trigonal Ag₆MgSr₂ [#164] | r2SCAN meta-GGA | ⟨q_Bader⟩(Sr) 1.37 e | ⟨q_Bader⟩(Mg) 1.32 e | ⟨q_Bader⟩(Ag) -0.68 e
rhombohedral ScAg₃Sb₃Se₈ [#166] | r2SCAN meta-GGA | ⟨q_Bader⟩(Ag) 0.41 e | ⟨q_Bader⟩(Sc) 1.81 e | ⟨q_Bader⟩(Sb) 1.02 e | ⟨q_Bader⟩(Se) -0.76 e